DFT results

When HoMn$_{6}$Sn$_{6}$ in P6/mmm is calculated with r2SCAN, the formation energy relative to the convex hull is 2 meV atom⁻¹, the DOS at the Fermi level is 0.52 per eV per atom, the bare linear specific-heat coefficient γ$_{b}$ is 16.0 mJ/(mol K²), the crystal density is 8.02 g/cm^3, the net moment of the non-4f electrons is 0.00 μB per formula unit and the ΔH$_{f}$ (incl. SOC) is -0.185 eV per atom. When ScZr$_{2}$Pt$_{9}$ in P4/mmm is calculated with r2SCAN, the formation energy relative to the convex hull is 0.0 meV atom⁻¹, the energy of cohesion is 6.68 eV per atom, the DOS at the Fermi level is 0.30 per eV per atom, the bare linear specific-heat coefficient γ$_{b}$ is 8.5 mJ/(mol K²), the crystal density is 17.06 g/cm^3 and the ΔH$_{f}$ (incl. SOC) is -1.099 eV per atom. We ran r2SCAN on Cu$_{3}$Au$_{4}$ in C2/m and found that its formation energy relative to the convex hull is 78 meV atom⁻¹, its energy of cohesion is 3.60 eV per atom, its DOS at the Fermi level is 0.28 per eV per atom, its bare linear specific-heat coefficient γ$_{b}$ is 4.55 mJ/(mol K²), its crystal density is 15.1 g/cm^3 and its ΔH$_{f}$ (incl. SOC) is 0.015 eV per atom. We ran r²SCAN+rVV10 on Rb$_{3}$CeTh$_{2}$Se$_{6}$ in C2/m and found that its formation energy relative to the convex hull is 42 meV atom⁻¹, its energy of cohesion is 4.82 eV per atom, its DOS at the Fermi level is 0.74 per eV per atom, its bare linear specific-heat coefficient γ$_{b}$ is 20.9 mJ/(mol K²), its crystal density is 5.79 g/cm^3 and its ΔH$_{f}$ (incl. SOC) is -1.851 eV per atom. We ran r2SCAN on V$_{3}$Rh$_{3}$Pd$_{2}$ in Pmmm and found that its formation energy relative to the convex hull is 75 meV atom⁻¹, its energy of cohesion is 5.13 eV per atom, its DOS at the Fermi level is 0.78 per eV per atom, its bare linear specific-heat coefficient γ$_{b}$ is 14.72 mJ/(mol K²) and its crystal density is 10.07 g/cm^3. We ran r2SCAN on LaCu$_{3}$Zn in I4mm and found that its formation energy relative to the convex hull is 54 meV atom⁻¹, its energy of cohesion is 3.58 eV per atom, its DOS at the Fermi level is 0.49 per eV per atom, its bare linear specific-heat coefficient γ$_{b}$ is 5.80 mJ/(mol K²) and its crystal density is 7.44 g/cm^3. When LaFe$_{3}$Al$_{2}$ in P6/mmm is calculated with r2SCAN, the formation energy relative to the convex hull is 142 meV atom⁻¹, the energy of cohesion is 4.33 eV per atom, the DOS at the Fermi level is 0.47 per eV per atom, the bare linear specific-heat coefficient γ$_{b}$ is 6.60 mJ/(mol K²) and the crystal density is 5.94 g/cm^3. When La$_{2}$Au$_{4}$InAl$_{3}$ in P-4m2 is calculated with r2SCAN, the formation energy relative to the convex hull is 20 meV atom⁻¹, the energy of cohesion is 4.26 eV per atom, the DOS at the Fermi level is 0.55 per eV per atom, the bare linear specific-heat coefficient γ$_{b}$ is 13.0 mJ/(mol K²), the crystal density is 9.68 g/cm^3 and the ΔH$_{f}$ (incl. SOC) is -0.817 eV per atom. When Sr$_{6}$IrSb$_{2}$ in P-62m is calculated with r²SCAN+rVV10, the formation energy relative to the convex hull is 65 meV atom⁻¹, the energy of cohesion is 3.50 eV per atom, the DOS at the Fermi level is 0.38 per eV per atom, the bare linear specific-heat coefficient γ$_{b}$ is 8.01 mJ/(mol K²) and the crystal density is 5.19 g/cm^3. We ran r2SCAN on Hf$_{2}$CoCu in P4/mmm and found that its formation energy relative to the convex hull is 49 meV atom⁻¹, its energy of cohesion is 5.58 eV per atom, its DOS at the Fermi level is 0.61 per eV per atom, its bare linear specific-heat coefficient γ$_{b}$ is 5.76 mJ/(mol K²), its crystal density is 12.18 g/cm^3 and its ΔH$_{f}$ (incl. SOC) is -0.252 eV per atom. We ran r2SCAN on ZrCrB$_{4}$ in Pbam and found that its formation energy relative to the convex hull is 0.0 meV atom⁻¹, its energy of cohesion is 6.38 eV per atom, its DOS at the Fermi level is 0.30 per eV per atom, its bare linear specific-heat coefficient γ$_{b}$ is 4.26 mJ/(mol K²) and its crystal density is 5.70 g/cm^3. When YV$_{2}$Al$_{20}$ in Fd-3m is calculated with r2SCAN, the formation energy relative to the convex hull is 0.0 meV atom⁻¹, the energy of cohesion is 3.92 eV per atom, the DOS at the Fermi level is 0.35 per eV per atom, the bare linear specific-heat coefficient γ$_{b}$ is 18.9 mJ/(mol K²) and the crystal density is 3.25 g/cm^3. We ran r²SCAN+U on FePtO$_{4}$ in Cmmm and found that its formation energy relative to the convex hull is 21 meV atom⁻¹, its DOS at the Fermi level is 0.41 per eV per atom, its bare linear specific-heat coefficient γ$_{b}$ is 5.76 mJ/(mol K²), its crystal density is 8.13 g/cm^3 and its ΔH$_{f}$ (incl. SOC) is -1.069 eV per atom. We ran r²SCAN+rVV10 on Bi$_{2}$AsP in R3m and found that its formation energy relative to the convex hull is 94 meV atom⁻¹, its energy of cohesion is 2.85 eV per atom, its DOS at the Fermi level is 0.10 per eV per atom, its bare linear specific-heat coefficient γ$_{b}$ is 0.96 mJ/(mol K²), its crystal density is 7.69 g/cm^3 and its ΔH$_{f}$ (incl. SOC) is 0.139 eV per atom. We ran r²SCAN+rVV10 on La$_{2}$GeTe in Pmmn and found that its formation energy relative to the convex hull is 18 meV atom⁻¹, its energy of cohesion is 5.23 eV per atom, its DOS at the Fermi level is 0.09 per eV per atom, its bare linear specific-heat coefficient γ$_{b}$ is 0.88 mJ/(mol K²), its crystal density is 6.10 g/cm^3 and its ΔH$_{f}$ (incl. SOC) is -1.475 eV per atom. When Mn$_{2}$PtAl in I-4m2 is calculated with r2SCAN, the formation energy relative to the convex hull is 4 meV atom⁻¹, the energy of cohesion is 4.56 eV per atom, the DOS at the Fermi level is 0.44 per eV per atom, the bare linear specific-heat coefficient γ$_{b}$ is 4.16 mJ/(mol K²), the crystal density is 9.61 g/cm^3 and the ΔH$_{f}$ (incl. SOC) is -0.619 eV per atom.